Computed values

When La4CSb2 (I4/mmm) is calculated with r2SCAN+rVV10, the interband ε2 (0.5 eV) is 32, the interband ε2 (0.75 eV) is 17, the interband ε2 (1 eV) is 10, the interband ε2 (1.25 eV) is 7.1, the interband ε2 (1.5 eV) is 5.9 and the interband ε2 (2 eV) is 8.9. When La2Mg4IrPt (Amm2) is calculated with r²SCAN, the interband ε2 (3 eV) is 13 and the interband ε2 (5 eV) is 5.1.